| formula | symmetry | theory | formation energy per atom [eV per atom] |
|---|---|---|---|
| Sr2MnAs2 | Ibam | r2SCAN+rVV10 | -1.2 |
| Sc5Co2Bi | P4/mmm | r2SCAN+rVV10 | -0.4 |